Computed values

Ba3GaO in Pm-3m
functional: DFT (r2SCAN)
unit cell volume: 159.8 Å³
number of formula units Z: 1
volume per atom: 31.96 Å³

CsCrZrF7 in Amm2
functional: r2SCAN+U
unit cell volume: 324.2 Å³
number of formula units Z: 2
volume per atom: 16.21 Å³

LiNbO3-type ZnPbO3
functional: DFT (LDA)
unit cell volume (hexagonal axes, Z = 6): 357.5 Å³

Pb4CdS2Se3 in R-3m
functional: HSE12s+SOC
unit cell volume (hexagonal axes, Z = 3): 800.1 Å³

Hf2SiN in P63/mmc
functional: DFT (LDA)
unit cell volume (Z = 2): 113.7 Å³

AgSb2AlTe5 in P3m1
functional: r2SCAN+rVV10
unit cell volume (Z = 1): 259.6 Å³
volume per atom: 28.84 Å³

NaSr2LaSe4 in P2/m
functional: DFT (LDA)
unit cell volume (Z = 1): 221.7 Å³

ScAlN2 in R-3m
functional: optB88-vdW
unit cell volume (hexagonal axes): 238.4 Å³
number of formula units Z: 6
volume per atom: 9.933 Å³

LuGa2 in P6/mmm
functional: PET-MAD-S 1.6 (machine-learned potential)
remark: doubtful: it relaxed to a cell whose proportions differ from the given one's by over 8%
unit cell volume (Z = 1): 57.38 Å³

ZrTiN2 in R-3m
functional: DFT (r2SCAN)
unit cell volume (hexagonal axes): 129.8 Å³
number of formula units Z: 3

SnPbSSe in P2/m
functional: MS-B86bl
unit cell volume: 217.6 Å³
number of formula units Z: 2

AlCu in P-6m2
functional: DFT (r2SCAN)
unit cell volume: 26.53 Å³
number of formula units Z: 1

rock-salt barium monoxide in Fm-3m
functional: SevenNet-l3i5 (machine-learned potential)
unit cell volume (8 atoms): 176.7 Å³

L12 Mn3Ge
functional: DFT-PBEsol
unit cell volume (4 atoms): 46.39 Å³

Si5Ge6C in P3m1
functional: GFN1-xTB (tight binding)
unit cell volume: 258.0 Å³
number of atoms in the cell: 12

ZrV2CN2 in Imm2
functional: SOGGA
unit cell volume: 117.4 Å³
number of atoms in the cell: 12

FeNiRh4In2 in P4/mmm
functional: DFT (r2SCAN)
unit cell volume (Z = 1): 117.8 Å³

Ta3Ga2N in P4_132
functional: DFT-PBEsol
unit cell volume: 335.8 Å³
number of atoms in the cell: 24

In4GaYN6 in P3
functional: DFT-PBEsol
unit cell volume (Z = 1): 180.4 Å³
volume per atom: 15.04 Å³

Rh2Ga3 in P-3m1
functional: DFT (r2SCAN)
unit cell volume: 77.10 Å³
number of atoms in the cell: 5

TiGaSb in P4/nmm
functional: DFT (r2SCAN)
unit cell volume: 115.6 Å³
number of formula units Z: 2

zinc phosphorus trisulfide in C2/m
functional: revPBE+D3
unit cell volume: 372.6 Å³
number of formula units Z: 2
volume per atom: 18.63 Å³

Li2HfI6 in R-3
functional: HSE06+D3
unit cell volume (hexagonal axes): 851.6 Å³
number of formula units Z: 3

PbSiGe2 in Pmm2
functional: LAK
unit cell volume (Z = 1): 111.2 Å³
volume per atom: 27.81 Å³

CdHgS2 in Cm
functional: PET-MAD-S 1.6 (machine-learned potential)
unit cell volume: 412.5 Å³
number of atoms in the cell: 16

TaSnS4 in Cmmm
functional: DFT-PBEsol
unit cell volume: 261.0 Å³
number of formula units Z: 2
volume per atom: 21.75 Å³

ordered In0.4Al0.6P in Imm2
functional: PET-OMAD-S+D3(BJ) (machine-learned potential)
unit cell volume: 433.8 Å³
number of atoms in the cell: 20

Au2InSn7 in P1
functional: hybrid DFT (HSE06)
unit cell volume: 252.1 Å³
number of atoms in the cell: 10
volume per atom: 25.21 Å³

In3Al3P5As in P3m1
functional: DFT-PBEsol
unit cell volume (Z = 1): 278.8 Å³

In4AsBi3 in Pmm2
functional: DFT-PBEsol
unit cell volume (Z = 1): 282.0 Å³

CoNi in R-3m
functional: PET-OMat-S (machine-learned potential)
unit cell volume (hexagonal axes, 6 atoms): 64.73 Å³
volume per atom: 10.79 Å³

AgZn2AlSe4 in I-42m
functional: hybrid DFT (HSE06)
unit cell volume: 383.4 Å³
number of atoms in the cell: 16
volume per atom: 23.96 Å³